{"compound": "LuZnPO", "space_group": "R-3m, no. 166", "system": "uniaxial [1-100] strain of -1.6%", "method": "DFT-PBEsol", "remark": "doubtful", "static k value": 18.6}
{"compound": "Mg2V2O7 (magnesium pyrovanadate)", "space_group": "P-1, no. 2", "method": "DFT (r2SCAN)", "ΔHf [eV per atom]": -2.77, "measured": "formation enthalpy -2835.9 kJ/mol (triclinic, 298 K)"}
{"compound": "TiPd2Au3", "space_group": "P21/m", "method": "DFT (r2SCAN)", "Re(ε) at 633 nm": 7.2, "dielectric loss factor ε″ at 633 nm wavelength": 36}
{"compound": "In2SeS2", "space_group": "I41md, no. 109", "method": "r²SCAN+rVV10", "ΔHf [eV per atom]": -0.67}